Computed values

When Fe3Zn5 [No. 65] is calculated with DFT-r2SCAN, the compression modulus is 126 GPa.
We ran DFT (LDA) on Zr2InAl [P4/mmm] (-0.5% biaxial strain in the (100) plane) and found that its DOS within ~0.2 eV of EF is 0.710 states/eV per atom, its Fermi-surface average of vF is 3.930 10⁵ m/s, its energy relative to the unstrained structure is 0.560 meV/atom and its average of the two in-plane principal stresses (tension taken as positive) is -0.988 GPa.
When SrCa5Br12 [No. 12] is calculated with r2SCAN+SOC, the spin splitting of the valence band is 0.00 meV, the linear spin-splitting coefficient for holes is 0.00 eV Å, the SOC-induced conduction-band spin splitting is 0.00 meV and the conduction-band spin-splitting coefficient α is 0.00 eV Å.
When Ta2W [No. 63] is calculated with DFT-r2SCAN, the intraband plasma frequency is 6.63 eV, the rms electron group velocity at EF is 5.96 ×10⁵ m/s, the interconnect figure of merit ρλ is 7.16 ×10⁻¹⁶ Ω m², the minimum plasma energy ħω_p is 5.72 eV, the largest principal value of ωp is 7.64 eV and the figure of merit ρλ along the optimal transport axis is 5.29 ×10⁻¹⁶ Ω m².
When NdP [Fm-3m] is calculated with DFT-r2SCAN, the number of electrons in occupied 5d states per Nd atom is 2.0, the number of electrons in occupied 3p states per P atom is 3.9 and the mean energy of the filled phosphorus 3p states measured from the Fermi level is -1.87 eV.
We ran r2SCAN+rVV10 on La6As3Se2S [No. 12] and found that its mean energy of the filled arsenic 4p states measured from the Fermi level is -2.58 eV, its number of electrons in occupied 4p states per Se atom is 4.5, its mean energy of the filled selenium 4p states measured from the Fermi level is -4.27 eV, its number of electrons in occupied 3p states per S atom is 4.6 and its mean energy of the filled sulfur 3p states measured from the Fermi level is -4.45 eV.
When TiSi2(111) [Fddd] deposited on cubic PbTiO3(100) is calculated with r2SCAN+rVV10 (remark: this method failed a lab check: work of separation), the work of separation is 1.12 J m-2.
When RuBr4 [Cmmm] is calculated with r2SCAN+rVV10 shifted to the HSE06 gap, the calculated offset of the absorption onset above the band gap is 0.11 eV, the threshold energy for direct absorption of 10 per micrometer is 1.70 eV, the coefficient of direct absorption for 589 nm light is 38 per μm and the η_max of an ideal 0.5 μm thick solar cell (direct transitions only) is 28.0 %.
When FeV3O8 [No. 2] is calculated with r2SCAN+U shifted to the HSE06 gap, the 589 nm refractive index for polarization 18° off the c-axis is 2.52, the refractive index at 589 nm for light polarized at 18° to b is 2.60 and the index of refraction at 589 nm along a principal axis tilted 38° from a is 2.85.
When the (10-10) surface of Zr3Ti3GeSi2 [P-62m] (18.2 Å film) is calculated with MGGAC, the WF is 3.7 eV.
We ran MACE-MPA-0+D3(BJ) (machine-learned potential) on Na2Al2OSe3 [No. 5] and found that its lowest zone-center optical phonon frequency (negative if imaginary) is 67.80 cm-1.
We ran r2SCAN+rVV10 on a neutral Zn vacancy (VZn) in CdZnSe2 [No. 160] (Zn-rich) and found that its E_f is 3.5 eV.
When Ca2LaS3 [P-3m1] is calculated with DFT-PBEsol, the calculated Eg is 0.0 eV.
We ran DFT-r2SCAN on Ni5RhZn6 [No. 65] and found that its intraband plasma frequency is 4.97 eV, its rms electron group velocity at EF is 5.50 ×10⁵ m/s, its interconnect figure of merit ρλ is 12.5 ×10⁻¹⁶ Ω m², its minimum plasma energy ħω_p is 4.88 eV, its largest principal value of ωp is 5.03 eV and its figure of merit ρλ along the optimal transport axis is 11.5 ×10⁻¹⁶ Ω m².
When Ta5Fe [No. 123] (+1.2% equibiaxial strain in (100)) is calculated with EAM (force field), the mean atomic volume is 17 Å3/atom.
When interstitial Cu at the In0.5Ga0.5As/InP(001) interface (at a coverage of 1.43 × 10¹⁴ atoms cm⁻²) is calculated with DFT-HSE06, the energy difference, bulk interstitial in InP minus principal interface site is 0.02 eV, the interfacial interstitial energy relative to the main interface site is -0.05 eV and the energy difference, bulk interstitial in In0.5Ga0.5As minus principal interface site is -0.11 eV.